Simulation summary

Cs₂K₂TeO₅ (space group P4₂/mnm) by r²SCAN → formation energy from the elements -1.61 eV atom⁻¹
Ca2Pt2Sn (space group C2/c) by r2SCAN+rVV10 → formation energy from the elements -1.01 eV atom⁻¹
Ti₄PdC₂ (space group Cmcm) by r²SCAN → formation energy from the elements -0.75 eV atom⁻¹
nickel disilicide (space group Fm-3m) by r²SCAN → formation energy from the elements -0.35 eV atom⁻¹ [measured: formation enthalpy -20.7 kcal/mol (CaF2 type)]
hemihedrite (Pb₁₀ZnCr₆Si₂O₃₂F₂) by r²SCAN → formation energy from the elements -1.90 eV atom⁻¹
Sm(OH)₂Cl (space group Pnma) by r²SCAN → formation energy from the elements -2.30 eV atom⁻¹
BiSbP₂Te₆ (space group Cm) by r2SCAN+D3(BJ) → formation energy from the elements 0.02 eV atom⁻¹
Ru₃Ni₃Ge₂Si₂ (space group Cm) by r²SCAN → formation energy from the elements -0.26 eV atom⁻¹